DFT results

Calculations on Ti3SnH [Pm-3m] with r²SCAN yield an interband ε2 at 0.5 eV of 74, an interband ε2 at 0.75 eV of 47, an interband ε2 at 1 eV of 36, an interband ε2 at 1.25 eV of 27, an interband ε2 at 1.5 eV of 21 and an interband ε2 at 2 eV of 19.